Simulation summary

compound, symmetry, case, functional, remark, result
scheelite scandium orthovanadate, -, hole transport, HSE06 with spin–orbit coupling, -, peak τ-scaled power factor σS²/τ at 300 K 23 ×10¹⁰ W/(m K² s); peak τ-scaled power factor σS²/τ at 600 K 41 ×10¹⁰ W/(m K² s); peak τ-scaled power factor σS²/τ at 900 K 47 ×10¹⁰ W/(m K² s)
AgAl5Se8, P-42m, electrons, HSE06 with spin–orbit coupling, -, peak τ-scaled power factor σS²/τ at 300 K 7.8 ×10¹⁰ W/(m K² s); peak τ-scaled power factor σS²/τ at 600 K 28 ×10¹⁰ W/(m K² s); peak τ-scaled power factor σS²/τ at 900 K 54 ×10¹⁰ W/(m K² s)
beta-cristobalite silicon(IV) oxide, #227, n-type carriers, r²SCAN with spin–orbit coupling, -, peak τ-scaled power factor σS²/τ at 300 K 3.3 ×10¹⁰ W/(m K² s); peak τ-scaled power factor σS²/τ at 600 K 9.1 ×10¹⁰ W/(m K² s); peak τ-scaled power factor σS²/τ at 900 K 17 ×10¹⁰ W/(m K² s)
ordered Ga₀.₈₇₅Al₀.₁₂₅As, #216, n-type carriers, r²SCAN with spin–orbit coupling, -, (S²σ/τ)_max at T = 300 K subject to abs(S) ≥ 100 μV/K 0.96 ×10¹⁰ W/(m K² s); (S²σ/τ)_max at T = 600 K subject to abs(S) ≥ 100 μV/K 23 ×10¹⁰ W/(m K² s)
PdMg₂O₄, #74, hole transport, r²SCAN with spin–orbit coupling, "The undoped crystal's own electrons and holes change the coefficient by 10 μV/K or more up to 10¹⁹ per cm³ at 900 K, and the second set's often at heavier doping and lower temperature too. Those values hang on the gap, and on giving electrons and holes the same relaxation time. r2SCAN usually makes a gap too narrow. HSE06 gives these bands a gap of 2.47 eV", (S²σ/τ)_max at T = 300 K subject to abs(S) ≥ 100 μV/K 11 ×10¹⁰ W/(m K² s)
K₃Nb₃O₁₂B₂, #157, hole transport, r²SCAN with spin–orbit coupling, "The holes are so heavy that they may hop rather than move in bands, which the calculation assumes", peak τ-scaled power factor σS²/τ at 300 K 13 ×10¹⁰ W/(m K² s); peak τ-scaled power factor σS²/τ at 600 K 23 ×10¹⁰ W/(m K² s); peak τ-scaled power factor σS²/τ at 900 K 29 ×10¹⁰ W/(m K² s)
SnCdAg₂Te₃S, #8, n-type carriers, r²SCAN with spin–orbit coupling, "The undoped crystal's own electrons and holes change the coefficient by 10 μV/K or more up to 10¹⁸ per cm³ at 600 K and up to 10¹⁹ at 900 K, and the second set's often at heavier doping and lower temperature too. Those values hang on the gap, and on giving electrons and holes the same relaxation time. r2SCAN usually makes a gap too narrow. HSE06 gives these bands a gap of 0.57 eV", peak τ-scaled power factor σS²/τ at 300 K 2.9 ×10¹⁰ W/(m K² s); peak τ-scaled power factor σS²/τ at 600 K 9.9 ×10¹⁰ W/(m K² s); peak τ-scaled power factor σS²/τ at 900 K 19 ×10¹⁰ W/(m K² s)
ScPSe₄, #2, n-type carriers, r²SCAN with spin–orbit coupling, "The undoped crystal's own electrons and holes change the coefficient by 10 μV/K or more up to 10¹⁸ per cm³ at 900 K, and the second set's often at heavier doping and lower temperature too. Those values hang on the gap, and on giving electrons and holes the same relaxation time. r2SCAN usually makes a gap too narrow. HSE06 gives these bands a gap of 1.72 eV", peak τ-scaled power factor σS²/τ at 300 K 7.3 ×10¹⁰ W/(m K² s); peak τ-scaled power factor σS²/τ at 600 K 15 ×10¹⁰ W/(m K² s); peak τ-scaled power factor σS²/τ at 900 K 21 ×10¹⁰ W/(m K² s)
low-temperature Ru₂Ge₃, -, hole transport, HSE06, -, peak τ-scaled power factor σS²/τ at 300 K 2.3 ×10¹⁰ W/(m K² s); peak τ-scaled power factor σS²/τ at 600 K 6.4 ×10¹⁰ W/(m K² s); peak τ-scaled power factor σS²/τ at 900 K 11 ×10¹⁰ W/(m K² s)
Rb₂H₇P₃O₉, #2, n-type carriers, HSE06 with spin–orbit coupling, -, peak τ-scaled power factor σS²/τ at 300 K 5.5 ×10¹⁰ W/(m K² s); peak τ-scaled power factor σS²/τ at 600 K 8.6 ×10¹⁰ W/(m K² s); peak τ-scaled power factor σS²/τ at 900 K 8.9 ×10¹⁰ W/(m K² s)
SnBe₂SiP₄, #82, hole transport, r²SCAN with spin–orbit coupling, -, (S²σ/τ)_max at T = 300 K subject to abs(S) ≥ 100 μV/K 8.7 ×10¹⁰ W/(m K² s); (S²σ/τ)_max at T = 600 K subject to abs(S) ≥ 100 μV/K 37 ×10¹⁰ W/(m K² s)
Bi₆TiO₁₆P₂, #5, hole transport, r²SCAN with spin–orbit coupling, "The holes are so heavy that they may hop rather than move in bands, which the calculation assumes", peak τ-scaled power factor σS²/τ at 300 K 11 ×10¹⁰ W/(m K² s); peak τ-scaled power factor σS²/τ at 600 K 17 ×10¹⁰ W/(m K² s); peak τ-scaled power factor σS²/τ at 900 K 19 ×10¹⁰ W/(m K² s)